Computed values

DFT (r2SCAN) predicts that indium phosphide covered by a-Hf2Y2O7 (remark: a learned potential made the glass; this method failed its lab check) has an insulator density of 7.044 g cm⁻³ and an optical dielectric constant of the insulator of 3.930. DFT (r2SCAN) gives germanium covered by a-Hf0.6Sc0.4O1.8 (remark: a learned potential made the glass; this method failed its lab check) an insulator density of 7.008 g cm⁻³ and an optical dielectric constant of the insulator of 4.088.